Computed values

According to SevenNet-l3i5 (machine-learned potential), Mg2PBr (space group P3m1) has a volume of the conventional unit cell (4 atoms) of 92.47 Å³.
According to PET-OMAD-S (machine-learned potential), Tl2Ge2Cl3Br3 (space group P-4m2) has a cell volume of 291.0 Å³ and a number of formula units Z of 1.
According to HSE06, Be2Si7S16 (space group I-42m) has a volume of the unit cell (Z = 2) of 1159 Å³.
According to r2SCAN, Cd2B5O9At·H2O (space group P1) has a unit cell volume of 219.8 Å³ and a number of atoms in the cell of 20.
At the r2SCAN level, Cu2Al3 (space group I4/mmm) shows a unit cell volume (Z = 2) of 137.8 Å³ and a volume per atom of 13.78 Å³.
According to HSEsol, Y4BS3 (space group Cmmm) has a volume of the unit cell of 324.1 Å³ and a number of formula units Z of 2.
According to PBEsol+U, PbZnS2 (space group P3m1) has a volume of the unit cell (Z = 1) of 99.43 Å³.
According to r2SCAN, BiGeS4 (space group P-1) has a conventional cell volume (Z = 4) of 715.4 Å³.
At the PBEsol level, Sc2AsSe (space group R-3m) shows a conventional cell volume (hexagonal axes, Z = 3) of 237.4 Å³.
According to r2SCAN, Hf4Tl2C3 (space group C2/m) has a conventional cell volume of 294.5 Å³ and a number of formula units Z of 2.
At the MACE-MPA-0 (machine-learned potential) level, ScCdAlO4 (space group R3m) shows a volume of the unit cell (hexagonal axes) of 255.0 Å³, a number of atoms in the cell of 21 and a volume per atom of 12.14 Å³.
At the HSE06 level, AgZnSbO4 (space group I-4) shows a volume of the unit cell (14 atoms) of 239.7 Å³.